Within PET-OMat-S (machine-learned potential), GeO2 (space group Ima2) (-2% uniaxial strain along [100]) is found to have an energy difference ΔE with respect to the unstrained lattice of 1.006 meV per atom and a uniaxial stress (tension positive) of -0.755 GPa.